DFT results

According to BLYP, Ge4S7Se in R3m, no. 160 has a unit cell volume (hexagonal axes) of 814.8 Å³, a number of formula units Z of 3 and a volume per atom of 22.63 Å³.